First-principles data

According to r2SCAN, zircon-type ScAsO4 in I41/amd has a phonon contribution to the entropy (T = 50 K) of 3.6 J/(mol K), a phonon contribution to the entropy (T = 100 K) of 21.0 J/(mol K), a phonon contribution to the entropy (T = 200 K) of 64.8 J/(mol K), a phonon contribution to the entropy (T = 298 K) of 103.2 J/(mol K), a phonon contribution to the entropy (T = 600 K) of 189.0 J/(mol K) and a phonon contribution to the entropy (T = 1000 K) of 260.4 J/(mol K).
According to r2SCAN, orthorhombic Zr6FeCo in Amm2 has a hull distance of 52 meV atom⁻¹, a cohesive energy per atom of 5.51 eV atom⁻¹, an electronic density of states at the Fermi level N(EF) of 0.84 per eV per atom, a Sommerfeld parameter γ from the bare DOS at EF of 15.84 mJ/(mol K²) and a crystallographic density Dx of 6.86 g/cm3.